Task: estimate the r2SCAN+U result for monoclinic Na3Fe5O9 (space group C2/c).
Answer: unit cell volume 858.8 Å³, number of formula units Z 4 and volume per atom 12.63 Å³

Task: estimate the r2SCAN meta-GGA result for GaAsO3 (space group R3m).
Answer: unit cell volume (hexagonal axes, 15 atoms) 186.8 Å³

Q: What does r2SCAN+rVV10 give for monoclinic RhTeI (space group C2/m)?
A: The unit cell volume (12 atoms) is 334.9 Å³.

Task: estimate the r2SCAN meta-GGA result for monoclinic Ti6RuGa3 (space group P21/m).
Answer: unit cell volume 312.0 Å³ and number of atoms in the cell 20

Q: What does HSE06 hybrid DFT give for beta-SnB4O7?
A: The unit cell volume (Z = 2) is 204.7 Å³.

Task: estimate the HSE06 hybrid DFT result for AlCr(BO3)2 (space group R-3).
Answer: unit cell volume (hexagonal axes, Z = 3) 247.5 Å³ and volume per atom 8.250 Å³

Q: What does r2SCAN meta-GGA give for cubic TiCrMnIr (space group F-43m)?
A: The unit cell volume (16 atoms) is 228.6 Å³.

Q: What does r2SCAN meta-GGA give for rhombohedral KCu(CO3)2 (space group R-3)?
A: The unit cell volume (hexagonal axes, Z = 3) is 358.5 Å³.

Q: What does DFT (PBEsol) give for rock-salt ScAs (space group Fm-3m)?
A: The unit cell volume is 159.0 Å³, the number of atoms in the cell is 8 and the volume per atom is 19.87 Å³.

Task: estimate the r2SCAN meta-GGA result for GaBSb2 (space group P-4m2).
Answer: unit cell volume (4 atoms) 92.56 Å³

Task: estimate the DFT (PBEsol) result for Zn4S2SeTe (space group Amm2).
Answer: unit cell volume 352.7 Å³ and number of atoms in the cell 16

Q: What does r2SCAN meta-GGA give for Sc4As2Se3 (space group Immm)?
A: The unit cell volume is 406.6 Å³ and the number of atoms in the cell is 18.